| Formula | Space group | Theory | Result |
|---|---|---|---|
| Ruddlesden-Popper Sr3Co2O7 | - | hybrid DFT (HSE06) | sizes of the largest moments within atomic spheres (Co) 2.60 μB; sizes of the largest moments within atomic spheres (O) 0.20 μB |
| Ba3FeSn2O9 | P-3m1 | hybrid DFT (HSE06) | sizes of the largest moments within atomic spheres (Fe) 3.70 μB |